Simulation summary

Crystal & Symmetry & System & Functional & Remark & Result \\
\hline
ZrAuAl & P-6m2, no. 187 & - & r2SCAN & - & number of electrons in occupied 4d states per Zr atom 3.1; Zr 4d-band center vs. E_F (occupied states) -2.06 eV; number of electrons in occupied 5d states per Au atom 9.5; Au 5d-band center vs. E_F (occupied states) -5.42 eV; number of electrons in occupied 3p states per Al atom 2.5; Al 3p-band center vs. E_F (occupied states) -2.85 eV \\
ordered Ge0.5Si2.5N4 & F-43m, no. 216 & at 2 GPa & r2SCAN & without LO-TO splitting & maximum zone-center phonon frequency (no LO-TO splitting) 998 1/cm \\
CsCe(CO3)2 & C2/c, no. 15 & - & r2SCAN+U & - & density of states effective mass for electrons 23 m0; effective density of states at the conduction band edge at 300 K 2.7e+21 cm^-3; energy separation to the next conduction band of the same spin 0.00 eV; energy of the opposite-spin conduction band minimum above the CBM 0.72 eV; hole density-of-states effective mass 30 m0; effective density of states at the valence band edge at 300 K 4.2e+21 cm^-3 \\
SrCu2O3 & Cmmm, no. 65 & at 300 K & r2SCAN & - & frequency ω at which the normalized cumulative κ_L of 100 nm grains reaches 50% 103 1/cm; frequency ω at which the normalized cumulative κ_L of 100 nm grains reaches 90% 273 1/cm \\
TaPtTe5 & P21/m, no. 11 & neutral vacancy on the tantalum sublattice (V_Ta), 28-atom cell & r2SCAN & - & density of electronic states g(E) within roughly 0.4 eV on either side of the Fermi level 0.335 states/eV per atom \\
HfAuGa & F-43m, no. 216 & - & PBEsol & doubtful & static relative permittivity 23 \\
Lu(CH3ON)2(HCO2)3 & C2, no. 5 & - & r2SCAN & - & conduction-band Fröhlich electron–phonon coupling constant 13.1; Fröhlich coupling constant α for holes 8.20; effective LO phonon energy ħω_LO 45 meV \\
Fe2RuGe & Pmmm & - & r2SCAN & - & avg. Bader vol. (Fe) 11.1 Å^3; avg. Bader vol. (Ru) 15.8 Å^3; avg. Bader vol. (Ge) 13.2 Å^3 \\
NaPbFeO4 & Pmc21, no. 26 & - & r2SCAN+U shifted to the HSE06 gap & - & calculated excess of the optical onset over the energy gap 0.75 eV; threshold energy for direct absorption of 10 per micrometer 3.20 eV; linear absorption coefficient (direct transitions, 589 nm) 0.013 per μm; photovoltaic efficiency limit of a 0.5 μm film from direct optical transitions 6.7 % \\
K3Cu3As2 & R-3m, no. 166 & - & r2SCAN & - & total magnetic moment per atom 0.0 μB per atom \\
YBiO3 & Pnma & (001) surface, ending in 2 O over O, from the bulk band edges & r2SCAN & - & E_vac − E_CBM 1.5 eV \\
GeSi & Pmma, no. 51 & - & HSE06 & - & optical dielectric constant 12.6; refractive index 3.55; optical anisotropy Δn 0.007; electronic zero-frequency reflectivity R(0) 0.315; electronic polarizability 8.11 Å³ per formula unit \\
Ga2Te5 & I4/m & - & r2SCAN & doubtful & harmonic average of the effective mass of holes over crystal directions 0.470 m0 \\
glassy Sb–Te–Se (19 at.% Sb, 42 at.% Te and 39 at.% Se) & - & - & r2SCAN with HSE06's shift & a learned potential made the glass & index of refraction at 1550 nm 4.272 \\
BaIn3 & P63/mmc, no. 194 & - & r2SCAN & metallic, and in good metals electrons carry most of the heat & B/G 2.98; longitudinal speed of sound 2.65 km s⁻¹; speed of sound (transverse waves) 1.28 km s⁻¹; mean sound speed 1.43 km s⁻¹; Debye temperature 134 K; minimal lattice thermal conductivity (k_min) 0.29 W/(m K) \\
CaPd3O4 & Pm-3n & - & r2SCAN & - & ε_2 at 3 eV excluding the intraband (Drude) term 9.1; ε_2 at 5 eV excluding the intraband (Drude) term 3.5 \\
LiCr2SbO6 & R3, no. 146 & - & HSE06 & - & size of the largest magnetic moment inside any chromium atomic sphere 2.50 Bohr magnetons \\
LaMgPd & Pmma, no. 51 & - & r2SCAN & - & heat of formation -0.6 eV per atom \\
Y4AlGa3O12 & P-1 & - & PBEsol & - & heat of formation -3.0 eV per atom \\
ordered Ta0.75Nb0.25As & C2, no. 5 & - & r2SCAN & - & lowest zone-centre optic mode frequency (negative when imaginary) 104.5 1/cm \\
Cs2SnSb2S6 & P-3, no. 147 & - & r2SCAN+rVV10 shifted to the HSE06 gap & - & calculated excess of the optical onset over the energy gap 0.15 eV; threshold energy for direct absorption of 10 per micrometer 2.95 eV; linear absorption coefficient (direct transitions, 589 nm) 0.00 per μm; photovoltaic efficiency limit of a 0.5 μm film from direct optical transitions 17.2 % \\
KHgSbS3 (111) & C2/c, no. 15 & top layer S, then Hg, from the bulk band edges & HSE06 & - & E_vac − E_CBM 2.7 eV \\
CrNiB & C2/m, no. 12 & - & r2SCAN & - & ε_2 at 3 eV excluding the intraband (Drude) term 16; ε_2 at 5 eV excluding the intraband (Drude) term 8.4 \\
BaNbO3 & P63/mmc, no. 194 & hole-type charge carriers & r2SCAN + spin-orbit coupling & The undoped crystal's own electrons and holes change the coefficient by 10 μV/K or more up to 10¹⁹ per cm³ at 300 K, up to 10²⁰ at 600 K and up to 10²⁰ at 900 K, and the second set's often at heavier doping and lower temperature too. Those values hang on the gap, and on giving electrons and holes the same relaxation time. r2SCAN usually makes a gap too narrow. HSE06 gives these bands a gap of 0.84 eV & S (900 K, doping 1e+20 cm⁻³) 90 uV/K; S (900 K, doping 1e+21 cm⁻³) 110 uV/K \\